compound; space group; case; method; median mean free path of heat-carrying phonons [nm]; median v_g of heat-carrying phonons [km s⁻¹]; median τ of heat-carrying phonons [ps]
Ca2AgRuO6; No. 146; at T = 600 K; r²SCAN; 9.9; 2.7; 3.0